melt-quenched amorphous Mg<sub>14.29</sub>Al<sub>28.57</sub>O<sub>57.14</sub>, Si-on-Al substitution, mean over sites by r²SCAN (remark: the same calculation in HSE06 failed its lab check; a learned potential made the glass) => transition level ε(0/+) measured from the VBM 4.11 eV, transition level ε(-/0) measured from the VBM 3.41 eV, transition level ε(-/+) measured from the VBM 3.76 eV
4H-SiC, Mg-on-Si substitution paired with a vanadium-on-Si substitution by HSE => transition level ε(0/+) measured from the VBM 0.34 eV, transition level ε(0/+) measured down from the CBM 2.80 eV, transition level ε(-/0) measured from the VBM 0.71 eV, transition level ε(-/0) measured down from the CBM 2.43 eV, transition level ε(2-/-) measured from the VBM 2.04 eV, transition level ε(2-/-) measured down from the CBM 1.10 eV
Sr2NF (Fd-3m), O on N's site by HSE => transition level ε(-/+) measured from the VBM 1.99 eV, transition level ε(-/+) measured down from the CBM 0.45 eV
CaIn<sub>2</sub>F<sub>8</sub> (C2/m, monoclinic), O-on-F substitution, site 8j at 0.14 0.19 0.32 by r²SCAN with HSE06 band edges (remark: further charges may be stable) => transition level ε(2+/3+) measured from the VBM 1.06 eV, transition level ε(2+/3+) measured down from the CBM 5.84 eV, transition level ε(+/2+) measured from the VBM 1.41 eV, transition level ε(+/2+) measured down from the CBM 5.49 eV, transition level ε(0/+) measured from the VBM 1.92 eV, transition level ε(0/+) measured down from the CBM 4.98 eV
α-quartz SiO<sub>2</sub>, Hf-on-Si substitution paired with a S-on-O substitution by HSE => transition level ε(0/+) measured from the VBM 2.13 eV, transition level ε(0/+) measured down from the CBM 5.66 eV
monoclinic HfO<sub>2</sub> (P2<sub>1</sub>/c, monoclinic), Lu-on-Hf substitution paired with a N-on-O substitution by HSE (remark: the host may rearrange around Lu_Hf–N_O(+2); the host may rearrange around Lu_Hf–N_O(+1)) => transition level ε(+/2+) measured from the VBM 1.63 eV, transition level ε(+/2+) measured down from the CBM 4.06 eV
B-Nb2O5 (C2/c), C on O's site, site 8f at 0.11 0.45 0.97 by r²SCAN with HSE06 band edges => transition level ε(+/4+) measured from the VBM 3.09 eV, transition level ε(+/4+) measured down from the CBM 0.98 eV
Ca3AsN (Pnma), N vacancy by HSE (remark: further charges may be stable) => transition level ε(+/2+) measured from the VBM 0.81 eV, transition level ε(+/2+) measured down from the CBM 0.89 eV, transition level ε(0/+) measured from the VBM 1.70 eV, transition level ε(0/+) measured down from the CBM 0.00 eV